Calculated properties

Compound & Symmetry & Theory & Cell volume V [Å³] & Number of atoms in the cell \\
\hline
sodium iodide (NaI) & Pm$\bar{3}$m, no. 221 & LDA & 60.02 & 2 \\